Computed values

r²SCAN+rVV10 predicts that a neutral Al-site vacancy (V<sub>Al</sub>) in GaAlSb<sub>2</sub> in R3m, No. 160 (in the aluminum-rich limit) has a defect formation energy (no ionic relaxation) of 3.19 eV.

r2SCAN predicts that a neutral N-site vacancy (V<sub>N</sub>) in SrSi<sub>6</sub>N<sub>8</sub> in Imm2, No. 44 (4c site (0.21, 0, 0.56), under N-rich conditions) has a defect formation energy (no ionic relaxation) of 5.23 eV and a net moment change of 1 Bohr magnetons.

r2SCAN predicts that a neutral O vacancy in delafossite AgScO2 in R-3m (O-rich) has a defect formation energy (no ionic relaxation) of 5.53 eV and a net moment change of 0.0 Bohr magnetons.

r2SCAN gives a neutral Zr-site vacancy (V<sub>Zr</sub>) in Hf<sub>2</sub>ZrCu<sub>6</sub> in P6/mmm, No. 191 (in the zirconium-rich limit) a defect formation energy (no ionic relaxation) of 3.18 eV and a net moment change of 0.0 Bohr magnetons.

r2SCAN predicts that a neutral Zr vacancy in Pd2ZrGa in Fm-3m (Zr-rich) (remark: Another defect let the crystal relax to a form that is 8 meV per atom lower, so the crystal may be unstable, though in a metal so small a gain may come from the sampling of k-points) has a defect formation energy (no ionic relaxation) of 2.52 eV and a net moment change of 0.0 Bohr magnetons.

r2SCAN predicts that a neutral Ti-site vacancy (V<sub>Ti</sub>) in Ti<sub>8</sub>Mo<sub>2</sub>Ir in C2/m, No. 12 (under Ti-rich conditions, 4i site with fractional coordinates 0.36, 0, 0.77) has a defect formation energy (no ionic relaxation) of 2.17 eV and a net moment change of 0.0 Bohr magnetons.

r2SCAN predicts that a neutral Si vacancy in Sc3Si in P42/n (Si-rich) has a defect formation energy (no ionic relaxation) of 3.25 eV.

r2SCAN predicts that a neutral Cu-site vacancy (V<sub>Cu</sub>) in CuNiCr<sub>4</sub>Se<sub>8</sub> in F-43m, No. 216 (in the copper-rich limit) has a defect formation energy (no ionic relaxation) of 1.04 eV and a net moment change of -0.6 Bohr magnetons.

r²SCAN+rVV10 predicts that a neutral S-site vacancy (V<sub>S</sub>) in GeSiS<sub>3</sub> in P2<sub>1</sub>/c, No. 14 (4e site (0.05, 0.66, 0.9), under S-rich conditions) has a defect formation energy (no ionic relaxation) of 3.01 eV and a net moment change of 0.0 Bohr magnetons.

r²SCAN+rVV10 gives a neutral Y vacancy in Y6CN2 in C2/m (site 4i at 0.3 0 0.37, Y-rich) a defect formation energy (no ionic relaxation) of 3.76 eV and a net moment change of 3 Bohr magnetons.

r2SCAN predicts that a neutral P-site vacancy (V<sub>P</sub>) in α-ruthenium tetraphosphide (4e site (0.22, 0.19, 0.75), under P-rich conditions) has a defect formation energy (no ionic relaxation) of 3.46 eV and a net moment change of 1 Bohr magnetons.

r2SCAN gives a neutral lattice vacancy (V<sub>Ir</sub>) in fcc iridium in Fm-3m, No. 225 (in the iridium-rich limit) a defect formation energy (no ionic relaxation) of 1.80 eV and a net moment change of 0.0 Bohr magnetons.

r2SCAN predicts that a neutral Y vacancy in Y5Pd2In4 in Pbam (site 2a at 0 0 0, Y-rich) has a defect formation energy (no ionic relaxation) of 2.06 eV and a net moment change of 0.0 Bohr magnetons.

r2SCAN predicts that a neutral Ga-site vacancy (V<sub>Ga</sub>) in chromium gallium carbide in P6<sub>3</sub>/mmc, No. 194 (in the gallium-rich limit) has a defect formation energy (no ionic relaxation) of 2.20 eV and a net moment change of 2.7 Bohr magnetons.

r2SCAN gives a neutral N-site vacancy (V<sub>N</sub>) in Ti<sub>4</sub>InN in Cmcm, No. 63 (in the nitrogen-rich limit) a defect formation energy (no ionic relaxation) of 4.41 eV and a net moment change of -0.6 Bohr magnetons.

r²SCAN+U gives a neutral Ga-site vacancy (V<sub>Ga</sub>) in Ca<sub>2</sub>MnGaO<sub>5</sub> in Ima2, No. 46 (in the gallium-rich limit) a defect formation energy (no ionic relaxation) of 8.78 eV and a net moment change of -3 Bohr magnetons.